r²SCAN gives PtNi<sub>4</sub>La<sub>2</sub>Ge<sub>3</sub> (P-4m2, No. 115) an unscreened Drude ħω_p of 4.06 eV, a minimum unscreened plasma energy over polarizations of 2.22 eV, a ħω of the lowest plasmon of 14.42 eV, a localized surface plasmon resonance quality factor −ε<sub>1</sub>/ε<sub>2</sub> at 633 nm of 0.30, a fraction of incident sunlight absorbed by an opaque specimen of 42 % and a luminous transmittance T<sub>lum</sub> for a 10 nm thin film of 32 %.
r2SCAN+U gives FeSO4 (Pnma) an rms displacement of O along the a axis at 298 K of 0.101 angstrom, a b-axis RMS displacement of O at 298 K of 0.098 angstrom and an rms displacement of O along c at 298 K of 0.101 angstrom.
r2SCAN+U gives CrLaSeO<sub>6</sub> (P-31c, No. 163) (at 300 K) a κ<sub>L</sub> along a in a single 100 nm grain of 6.1 W/m·K, an intragranular κ<sub>lat</sub> along the b axis (grain size 100 nm) of 6.1 W/m·K and a single-grain lattice thermal conductivity κ<sub>l</sub> (c axis, 100 nm grain) of 4.0 W/m·K.
r²SCAN gives GaZn<sub>2</sub>MgSr (Imm2, No. 44) a Fermi-level density of states of 0.51 per eV per atom.
HSE06 predicts that Zn2Mg2SeTe3 (R3m) (+2% uniaxial strain along [11-20]) has a calculated minimum direct band gap of 2.319 eV, an E<sub>strained</sub> − E<sub>unstrained</sub> of 1.920 meV/atom and a σ (uniaxial, tension positive) of 1.034 GPa.
r2SCAN+rVV10 predicts that C13H15CuN3O6S (P-1) has a 2p orbital population per N atom (occupied states) of 3.6, a VBM-referenced center of mass of the occupied N 2p partial DOS of -5.43 eV, a 1s orbital population per H atom (occupied states) of 0.6, a VBM-referenced center of mass of the occupied H 1s partial DOS of -6.36 eV, a 3d orbital population per Cu atom (occupied states) of 9.3 and a VBM-referenced center of mass of the occupied Cu 3d partial DOS of -2.13 eV.
GW (G0W0 from r2SCAN) predicts that V<sub>3</sub>Mg<sub>2</sub>O<sub>8</sub> (C2/m, No. 12) has a QP renormalization factor Z<sub>VBM</sub> of 0.66 and a quasiparticle weight at the conduction band minimum of 0.68.
HSE06 predicts that Zr2N2Se (Immm) has a calculated energy gap of 2.49 eV.